DFT results

compound & symmetry & system & functional & remark & result & measured \\
\hline
cuspidine (Ca$_{4}$Si$_{2}$O$_{7}$F$_{2}$) & - & La$_\text{Ca}$ center, 4e (0.03, 0.08, 0.32) & r2SCAN with HSE06 band edges & further charges may be stable & number of unpaired electrons (q = +1) 0.00; number of unpaired electrons (q = 0) 1 & - \\
orthorhombic Br2 In1 & Pnna & - & r2SCAN+rVV10 & - & electron effective mass along b 0.63 m_0; m$_{e}$*[100] 0.65 m_0; conduction-band effective mass along c 0.92 m_0 & - \\
orthorhombic Hf2 O7 Sr3 & Ccce & (010)-oriented surface & band alignment in G0W0 (on r2SCAN's bands) & the crystal distorts in a learned potential & G0W0 ionization potential of the most stable surface 5.64 eV; G0W0 electron affinity of the most stable surface -0.68 eV & - \\
SnSeTe & P21/m & - & rev-vdW-DF2 & - & electronic DOS in a window of about ±0.2 eV centered on the Fermi energy 0.150 states/eV per atom & - \\
monoclinic B3 Ga1 N2 P2 & Pm & - & PET-MAD-S 1.6 (machine-learned potential) & - & Hill-averaged shear modulus G$_{H}$ 60.47 GPa; Young's modulus (Voigt–Reuss–Hill average) 157.6 GPa; Poisson's ratio ν$_{H}$ in the Hill approximation 0.303; longitudinal acoustic velocity (polycrystalline average) 7.994 km/s; isotropic aggregate V$_{S}$ 4.250 km/s; elastic-constant Debye temperature T$_{D}$ 619.1 K & - \\
CdZn2Se2Te & Cmc21 & - & Stillinger-Weber (force field) & - & bulk modulus 62 GPa & - \\
trigonal As2 Ge2 Te5 & P$\bar{3}$m1 & -2.4% biaxial strain parallel to (10$\bar{1}$0), zero out-of-plane strain & r2SCAN+rVV10 & - & lowest Γ-point phonon frequency excluding acoustic modes (imaginary reported as negative) -73.56 cm⁻¹ & - \\
monoclinic Ca2 K3 Nb1 O6 & C2/m & - & r2SCAN meta-GGA & - & formation enthalpy -2.65 eV/atom & - \\
tetragonal Mg4 O5 V1 & I4/m & - & Boltzmann equation in r2SCAN+U & without scattering by spins & r2SCAN+U phonon thermal conductivity at room temperature in the direction of poorest heat conduction 33.1 W m-1 K-1; κ$_{l}$,avg (300 K, phonon BTE, r2SCAN+U) 33.58 W m-1 K-1 & - \\
tetragonal Cu1 Hf4 Rh1 & P4/mmm & - & r2SCAN meta-GGA & - & main component V$_{zz}$ of the EFG tensor at Rh -2.40 ×10²¹ V/m²; rhodium electric field gradient (EFG) asymmetry parameter 0.00; main component V$_{zz}$ of the EFG tensor at Cu -3.96 ×10²¹ V/m²; copper electric field gradient (EFG) asymmetry parameter 0.00; Cu quadrupolar coupling constant C$_{Q}$ (absolute value) 21.1 MHz; highest NQR transition frequency for Cu 10.5 MHz & - \\
monoclinic La1 Na2 Pr1 S4 & P2/m & - & r2SCAN+rVV10 & - & effective electron mass at 18° to the c direction 0.59 m_0; electron effective mass along b 0.60 m_0; m$_{e}$* at 18° from the (100) plane normal 0.69 m_0 & - \\
cubic Y2O3 & Ia-3 & - & r2SCAN+rVV10 & - & elongation of the equilibrium crystal shape 1; flatness of the Wulff construction 1; mean specific surface energy of the Wulff polyhedron 1.23 J/m2; energy of formation for a particle 5 nanometres in size -3.760 eV/atom & mean surface energy = 1.66 J/m² (cubic, surface enthalpy) \\